DFT results

Task: estimate the PET-OMAD-S (machine-learned potential) result for Ba2 Ca1 S3 (P$\bar{3}$m1, No. 164).
Answer: elastic constant C44 37.68 GPa, Poisson's ratio (Hill average) 0.259, longitudinal speed of sound in a polycrystal 4.619 km/s, transverse speed of sound in a polycrystal 2.635 km/s and elastic Debye temperature 285.4 K

Task: estimate the DFT (LDA) result for Co1 O6 Sb1 Sr2 (I4/m, No. 87) (remark: not the ground state).
Answer: calculated band gap 0.00 eV

Q: What does PBEsol+DMFT give for S4 Te4 V1 W3 (P3m1, No. 156)?
A: The largest lasting moment of a d shell in the paramagnet is 0.873 μB, the largest instantaneous moment of a d shell is 2.108 μB and the mass enhancement of the quasiparticles is 1.502.

Q: What does GW (G₀W₀@r²SCAN) give for SrBPO5 (P3121)?
A: The calculated band gap is 8.96 eV.

Task: estimate the DFT-r2SCAN result for NiCo2Te4 (Fd-3m).
Answer: nearest neighbours (Ni–Te) 2.44 Å and nearest neighbours (Co–Te) 2.55 Å

Task: estimate the DFT (LDA) result for Al1 Bi1 Se1 (P2$_1$/m, No. 11) (-2.4% [010] uniaxial strain).
Answer: lowest optical phonon at the zone centre (negative if imaginary) 47.34 cm⁻¹

Task: estimate the r²SCAN + spin-orbit coupling result for MgB7 (Imma).
Answer: valence spin splitting 0.00 meV, valence spin splitting coefficient α 0.00 eV Å, conduction spin splitting 0.00 meV and conduction spin splitting coefficient α 0.00 eV Å

Q: What does DFT-PBEsol give for ordered Mg$_{0.4}$Zn$_{0.6}$Se (R3m, No. 160)?
A: The lowest optical phonon at the zone centre (negative if imaginary) is 33.45 cm⁻¹, the mean electronic relative permittivity is 6.272, the mean lattice thermal conductivity at 300 K is 10.46 W/(m K), the lattice thermal conductivity across the c axis at 300 K is 11.71 W/(m K), the mean lattice thermal conductivity at 300 K with a single isotope of each element is 10.99 W/(m K) and the long-wavelength refractive index (mean over directions) is 2.505.